HSE06+SOC predicts that electrons in Y3Rh9Sn3Si2 (space group P-62m) has a Seebeck coefficient S at T = 600 K and doping concentration 1e+18 cm⁻³ of -10 μV K⁻¹, a Seebeck coefficient S at T = 600 K and doping concentration 1e+19 cm⁻³ of -10 μV K⁻¹, a Seebeck coefficient S at T = 600 K and doping concentration 1e+20 cm⁻³ of -11 μV K⁻¹ and a Seebeck coefficient S at T = 600 K and doping concentration 1e+21 cm⁻³ of -18 μV K⁻¹.
DFT (r2SCAN) gives Ba2Pd2Zn (space group Immm, no. 71) a DOS at EF of 0.69 per eV per atom.
DFT (r2SCAN) gives a film of YSn3 on GaN (000-1) an energy per unit interface area of 1.24 J/m^2.
DFT (r2SCAN) predicts that MgRuZn2 (space group P4/mmm, no. 123) has an electric field gradient Vzz at Mg of 1.77 ×10²¹ V/m², a η of the EFG at Mg of 0.00, a magnitude of e²qQ/h at the Mg site of 8.54 MHz, a highest Mg NQR frequency of 2.56 MHz, an electric field gradient Vzz at Ru of 3.52 ×10²¹ V/m² and a η of the EFG at Ru of 0.00.
hybrid DFT (HSE06) predicts that Ag4CuGaAs (space group P4/mmm, no. 123) (in the Pd4CuGaAs lattice) has a mean density of states in a window of roughly ±0.2 eV centred on EF of 0.255 states/eV per atom.
DFT-PBEsol gives YLuV2Se8 (space group I-4, no. 82) (biaxial ε∥ = -0.75%, (001) plane) a frequency of the lowest Γ-point optical mode (negative values denote imaginary frequencies) of 28.67 cm^-1.
r2SCAN+rVV10 with HSE06 band edges gives C2/c V2Se9(110) on F-43m ZnS(110) an Ev(V2Se9) - Ev(ZnS) of 0.71 eV and an Ec(V2Se9) - Ec(ZnS) of -1.16 eV.
DFT (r2SCAN) predicts that Sc2PTe (space group P63/mmc) has an electric field gradient Vzz at Te of 4.38 ×10²¹ V/m² and a η of the EFG at Te of 0.00.